According to r2SCAN+rVV10, K2UOSe3 [#71] has an E_hull of 89 meV/atom, a cohesive energy Ec of 4.43 eV atom⁻¹, a density of 4.87 g/cc and a heat of formation with spin-orbit effects included of -1.770 eV atom⁻¹. According to PBEsol+DMFT, Ni3Ir4 [I4/mmm] has a long-time d-shell moment in the paramagnet (maximum over sites) of 0.183 μB, a largest instantaneous d-electron local moment of 1.053 μB and a m*/m_band of 1.346. At the HSE level, a (11-20)-oriented Na2PtC2 surface [#164] (outermost layer Na2PtC2, subsurface Na2PtC2, from the bulk band edges) shows a conduction band minimum below the vacuum level of 3.55 eV. According to r²SCAN, LaGeF [#63] has a second-order elastic constant C11 of 140 GPa, a second-order elastic constant C12 of 66.0 GPa, a second-order elastic constant C13 of 52.7 GPa, a second-order elastic constant C22 of 119 GPa, a second-order elastic constant C23 of 65.1 GPa and a second-order elastic constant C33 of 171 GPa. According to r²SCAN, Sc2AsP [#129] has a formation energy per atom of -1.64 eV atom⁻¹. According to r²SCAN, Na4Mn2O5 [Fddd] has a calculated minimum direct band gap of 2.00 eV. At the r²SCAN level, IrPdCuGa [#216] (-2% biaxial strain in the (001) plane) shows a lowest q = 0 optical phonon frequency ν_opt (minus sign if imaginary) of 135.8 cm-1. According to GGA-PBEsol, Pt2ZnGa2 [#164] has an elastic modulus C33 of 262.3 GPa, an elastic modulus C44 of 47.96 GPa and a Poisson's ratio (Voigt–Reuss–Hill average) of 0.358.